Simulation summary

Compound; Functional; Minimum pitch between two waveguides at 1550 nm [nm]
GaInO3 II; MPB, on r2SCAN with the gap of HSE06; 2685